Computed values

1. filled skutterudite Co₄SnSb₁₂: r²SCAN enthalpy of formation -0.04 eV per atom
2. GdNbSe₄ (space group C2/c): GGA-PBEsol enthalpy of formation -1.11 eV per atom
3. Ni₄PtGa (space group Imma): r²SCAN enthalpy of formation -0.14 eV per atom
4. AgZnIn₃ (space group P2₁/m): r²SCAN enthalpy of formation 0.06 eV per atom